DFT results

HSE06 with spin–orbit coupling run on MgZn2S3 (space group Imm2, No. 44), valence-band holes finished: thermopower at 900 K for a doping level of 1e+18 cm⁻³ = 765 uV/K, thermopower at 900 K for a doping level of 1e+19 cm⁻³ = 567 uV/K, thermopower at 900 K for a doping level of 1e+20 cm⁻³ = 370 uV/K, thermopower at 900 K for a doping level of 1e+21 cm⁻³ = 183 uV/K
r²SCAN+rVV10 run on GeH3Cl (space group Cmc21), (021) surface finished: γ_surf = 0.14 J m⁻²
DFT-r2SCAN run on CaCo2Ge2 (space group I4/mmm, No. 139), neutral Ca vacancy, μ_Ca at the Ca-rich limit finished: formation enthalpy = 3.42 eV
DFT-r2SCAN run on CaPdAuSn (space group F-43m) finished: electronic density of states at the Fermi level N(EF) = 0.38 per eV per atom
r²SCAN+rVV10 run on (H3O)(HF)3F (space group P-1, No. 2) finished: nearest-neighbour H–F distance = 0.97 Å, nearest-neighbour O–H distance = 0.99 Å
DFT-PBEsol run on Ga4AlBP6 (space group P3m1, No. 156) finished: calculated electronic band gap = 0.68 eV
r²SCAN+U run on TlCoInF6 (space group C2/m, No. 12) finished: E_f = -2.47 eV atom⁻¹
HSE06 with spin–orbit coupling run on junction between Hg0.625Zn0.375S0.875Te0.125 and Zn0.25Mg0.75S0.875Se0.125 grown on GaAs(001) finished: conduction band step from Hg0.625Zn0.375S0.875Te0.125 to Zn0.25Mg0.75S0.875Se0.125 = 1.695 eV, valence band step from Zn0.25Mg0.75S0.875Se0.125 to Hg0.625Zn0.375S0.875Te0.125 = 1.385 eV, calculated band gap of Hg0.625Zn0.375S0.875Te0.125 = 0.757 eV, calculated band gap of Zn0.25Mg0.75S0.875Se0.125 = 3.837 eV
r²SCAN+U run on calcite-type VBO3 (space group R-3c) finished: me* = 3.00 m_e
DFT-r2SCAN run on ordered Ge0.125Si0.875 (space group Cm, No. 8), -2.4% equibiaxial strain in (001) finished: lowest optical phonon frequency at Γ (imaginary shown as negative) = 92.96 cm-1
r²SCAN+rVV10 run on Bi3GaTe6 (space group Cmc2_1, No. 36) finished: effective mass of holes in the a direction = 0.19 m_e, mh* along c = 1.5 m_e, b-axis hole mass mh,b = 2.3 m_e
DFT-r2SCAN run on In2GaAlP4 (space group P3m1, No. 156), neutral Al-on-In antisite (site 1 of 2), calculated in a cell of 32 atoms finished: average outward displacement of the defect's nearest neighbors = -0.131 Å, largest atomic shift in the host crystal = 0.148 Å